DFT results

crystal	symmetry	system	theory	result
Pt$_{8}$Ir$_{2}$Te$_{3}$Se$_{17}$	Pm	-	r²SCAN	shear modulus 24 GPa; Young's modulus 62 GPa
cubic LuS(100)/cubic SrO(100) interface, fit 2	-	-	r2SCAN+rVV10	shortest distance across 2.05 Å; interface dipole 1.65 eV
Np$_{2}$Rh$_{2}$In	P4/mbm	(100) facet, thickness t = 11.2 Å	DFT-LDA	net moment 1.36 μB per atom
C$_{8}$H$_{7}$O$_{2}$RbTe	P2$_{1}$/c	-	r2SCAN+rVV10	hole mass (at 18° from the normal to the ab plane) 1.2 m_e; hole mass (along b) 2.9 m_e; hole mass (at 18° from a) 33 m_e